Simulation summary

compound  space group  system  method  remark  result
CaCu6O8  Fm-3m  -  r²SCAN  -  vibrational free energy (50 K) 65 meV/atom; vibrational free energy (100 K) 63 meV/atom; vibrational free energy (200 K) 55 meV/atom; vibrational free energy (298 K) 40 meV/atom; vibrational free energy (600 K) -44 meV/atom; vibrational free energy (1000 K) -210 meV/atom
PbCdSnTe3  Imm2  (010) surface, 6.3 Å film  LDA  doubtful: it includes the strain energy of another functional's geometry  surface energy 0.22 J/m2
NaCr2CmO8  I-4m2  -  r²SCAN  -  field gradient Vzz (Na) 0.51 ×10²¹ V/m²; field gradient's asymmetry (Na) 0.00; quadrupole coupling size (Na) 1.27 MHz; highest NQR line (Na) 0.636 MHz
Y2NbIr4Si3  P-4m2  -  r²SCAN  -  colour CIELAB (L*) 72; colour CIELAB (a*) 4; colour CIELAB (b*) -2; colour CIELAB (C*) 5
La2Mg3Ag2  C2/m  -  r²SCAN  -  elastic constant (C44) 32.2 GPa; elastic constant (C55) 15.8 GPa; elastic constant (C66) 24.4 GPa; elastic constant (C15) 3.3 GPa; elastic constant (C25) -1.2 GPa; elastic constant (C35) 0.1 GPa
In5Ga6Sn  C2/m  -  r²SCAN  -  interband ε2 (3 eV) 5.6; interband ε2 (5 eV) 1.2
Zr2FeAg  P4/mmm  -  r²SCAN  -  interband ε2 (0.5 eV) 76; interband ε2 (0.75 eV) 49; interband ε2 (1 eV) 32; interband ε2 (1.25 eV) 26; interband ε2 (1.5 eV) 18; interband ε2 (2 eV) 17
half-Heusler NbIrGe  F-43m  -  r²SCAN  signs depend on the cell's orientation  electrons' part of the Pockels coefficient (r41) -0.93 pm/V
Y3Ge4  Cmcm  -  r²SCAN+rVV10  -  density 6.03 g/cm³; energy above competing phases -1 meV/atom; cohesive energy 5.08 eV/atom; states at Fermi level 0.28 per eV per atom
defect chalcopyrite HgGa2Se4  I-4  -  r²SCAN+SOC  -  undoped conductivity over relaxation time (900 K) 0.0014 ×10¹⁸ per Ω m s
Hf4InC2S  P-6m2  -  r²SCAN  -  theoretical band gap with spin-orbit coupling 0.00 eV
Bi2OTe2  P4/nmm  -  rev-vdW-DF2  -  theoretical least direct gap 0.68 eV
amorphous 41.6HfO2·19.5La2O3·28.6SiO2·10.4Al2O3  -  -  r²SCAN+rVV10  a learned potential made the glass  harmonic heat capacity (100 K) 0.156 J/(g K); harmonic heat capacity (150 K) 0.229 J/(g K); harmonic heat capacity (200 K) 0.287 J/(g K); harmonic heat capacity (250 K) 0.331 J/(g K); harmonic heat capacity (300 K) 0.365 J/(g K); harmonic heat capacity (400 K) 0.410 J/(g K)
Fe2Ga3N5  Cmc21  -  r²SCAN  -  density 5.74 g/cm³; energy above competing phases 30 meV/atom; cohesive energy 4.60 eV/atom
Cd(C4H3N2Cl)2(SCN)2  P-1  -  r²SCAN+SOC  -  valence spin splitting 0.00 meV; valence spin splitting coefficient α 0.00 eV Å; conduction spin splitting 0.00 meV; conduction spin splitting coefficient α 0.00 eV Å
Mg2ZnTe3  Cc  Li-on-Mg substitution, at (0, 0.08, 0), Wyckoff 4a  r²SCAN+rVV10 with HSE06 band edges  further charges may be stable  unpaired electrons (charge 0) 1; unpaired electrons (charge -1) 0.00
Ru2Al3  I4/mmm  -  r²SCAN  -  plasma energy (a) 4.9 eV; plasma energy (c) 3.1 eV
V2MnRu  P4/mmm  -  r²SCAN  -  shear modulus 97.8 GPa; Young's modulus 235 GPa; Poisson ratio 0.20; density 8.03 g/cm³; hydrostatic bulk modulus 133 GPa; universal anisotropy index 0.04
La3Cr2N6  I4/mmm  spins alternating (110) planes  MS-PBEl  doubtful: it includes the strain energy of another functional's geometry  energy relative to the ferromagnetic start 20.48 meV per Cr atom
CrVF8  P-1  -  r²SCAN+U+rVV10  -  theoretical band gap 1.35 eV
Y3GeTe2  C2/m  -  r²SCAN+rVV10  -  formation energy -1.53 eV/atom
Y6Ir5Au  Immm  -  r²SCAN  -  states at the Fermi level 0.41 per eV per atom
Sc4GeC2  Cmcm  -  r²SCAN  -  formation energy -0.74 eV/atom
EuZn2As2  P-3m1  -  r²SCAN  -  highest mode slope 5.5 cm-1/GPa; highest mode Gruneisen parameter 1.76; least Gruneisen parameter of modes from 50 cm-1 0.9; bulk modulus 63 GPa
Sr3Al2(SeO3)6  R-3c  -  r²SCAN  -  field gradient Vzz (Sr) -6.70 ×10²¹ V/m²; field gradient's asymmetry (Sr) 0.84; quadrupole coupling size (Sr) 49.4 MHz; highest NQR line (Sr) 7.74 MHz; field gradient Vzz (Se) -36.6 ×10²¹ V/m²; field gradient's asymmetry (Se) 0.14
CsRbSnTeS2  C2/m  -  r²SCAN+rVV10  -  mean electron effective mass 0.79 m_e
BaAg2Al2  I4/mmm  -  r²SCAN  -  volume 23.9 Å³/atom
TaW4  I4/m  -  r²SCAN  -  field gradient Vzz (Ta) -3.00 ×10²¹ V/m²; field gradient's asymmetry (Ta) 0.00; quadrupole coupling size (Ta) 230 MHz; highest NQR line (Ta) 49.2 MHz; field gradient Vzz (W) -2.68 ×10²¹ V/m²; field gradient's asymmetry (W) 0.42
La3MgAlS7  P6_3  -  r²SCAN  -  bulk modulus 59 GPa
La2Au6Ga  P-3m1  -  r²SCAN  -  elastic constant (C11) 116 GPa; elastic constant (C12) 77.0 GPa; elastic constant (C13) 92.0 GPa; elastic constant (C33) 142 GPa; elastic constant (C44) 29.8 GPa; elastic constant (C14) 10.0 GPa
MnPtSb  F-43m  -  r²SCAN  -  colour CIELAB (L*) 64; colour CIELAB (a*) -5; colour CIELAB (b*) -8; colour CIELAB (C*) 10
CsCeHg2Br8  P-1  -  r²SCAN+rVV10  -  band centre from the valence band top (filled shells, Hg 5d) -7.38 eV; electrons per atom (filled shells, Br 4p) 5.5; band centre from the valence band top (filled shells, Br 4p) -3.08 eV